First-principles data

P63/mmc Mg(0001) on R-3m RbDyS2(0001), fit 2 / r2SCAN+rVV10 (remark: this method failed a lab check: work of separation) / work of separation 0.200 J/m²
ZnSe (110)/hexagonal Si3N4 (10-10) junction / r2SCAN+rVV10 / work of separation 1.12 J/m² / shortest distance across 1.99 Å / interface dipole -0.520 eV
Ti2GaN (0001)/Fe (111) junction / r2SCAN+rVV10 / work of separation 4.28 J/m² / shortest distance across 2.24 Å / contact potential 1.05 eV
YB4 (100)/RbTmS2 (0001) junction / r2SCAN+rVV10 (remark: this method failed a lab check: work of separation) / work of separation 0.94 J/m²
Ag (111)/GeO2 (100) (rutile structure) / r2SCAN+rVV10 (remark: this method failed a lab check: a work of adhesion's change between two substrates) / work of separation 0.63 J/m² / work of adhesion (at most twice the metal's surface energy) 0.63 J/m² / contact angle 119 degrees